Task: estimate the DFT (r2SCAN) result for TiMo₂AlC₂ MAX phase.
Answer: volume of the unit cell (12 atoms) 144.8 Å³

Task: estimate the PET-OMat-S (machine-learned potential) result for YAl2Ge2 (P-3m1).
Answer: volume of the conventional unit cell 105.5 Å³ and number of atoms in the cell 5

Q: What does DFT (PBEsol) give for Al8P5Bi2As (Pm)?
A: The unit cell volume is 369.3 Å³ and the number of formula units Z is 1.

Q: What does PET-OMat-S (machine-learned potential) give for MnZnF4 (C2/c)?
A: The cell volume V (24 atoms) is 295.3 Å³.